compound  space group  system  functional  result
ilmenite-type CuVO3  R-3  N on O's site  r2SCAN with HSE06 band edges  number of singly occupied orbitals in the 0 charge state 1; number of singly occupied orbitals in the -1 charge state 0.00
Zr-Ni-In compound Zr2Ni2In  P4/mbm  (110) face, outermost layer 2 In, subsurface Zr and, on the other side, outermost layer Zr, subsurface Ni  r2SCAN  average surface energy 1.90 J/m²; mean tensile surface stress τ (in-plane average) 1.4 N/m
SrNbTeO6  P-31c  -  r2SCAN  unscreened plasma energy of the conduction electrons 1.54 eV; smallest principal value of unscreened ħω_p 0.36 eV; lowest plasmon energy ħω_pl 0.71 eV; interband transition threshold 1.46 eV; transparency bandwidth above the plasmon resonance 0.75 eV; percentage of solar radiation absorbed by an opaque slab 79 %
brownmillerite Sr2ScGaO5  -  vacancy on the strontium sublattice (VSr)  HSE06  (0/-2) charge transition level above the VBM 0.68 eV; (0/-2) charge transition level below the CBM 3.83 eV